DFT results

compound & space group & method & result \\
\hline
Cs3MnCl5 & I4/mcm & r²SCAN+U+rVV10 & distance to the next valence band of its spin 0.00 eV \\
silver chromium diselenide (AgCrSe2) & P63/mmc & r²SCAN & distance to the next valence band of its spin 0.00 eV \\
Eu3ZnNb2O9 & P-3m1 & r²SCAN & distance to the next valence band of its spin 0.00 eV; distance to the valence top of the other spin 3.00 eV \\
Sr3ZnRu2O9 & P21/c & r²SCAN & distance to the next valence band of its spin 0.00 eV \\
RbNaIrBr6 & P312 & r²SCAN+rVV10 & distance to the next valence band of its spin 0.03 eV \\
TlSnVBr6 & P312 & r²SCAN+U+rVV10 & distance to the next valence band of its spin 0.10 eV \\
Ba4Mn3HfO12 & R-3m & r²SCAN+U & distance to the next valence band of its spin 0.02 eV \\
LuMg2Cr3S8 & R-3m & r²SCAN & distance to the next valence band of its spin 0.04 eV \\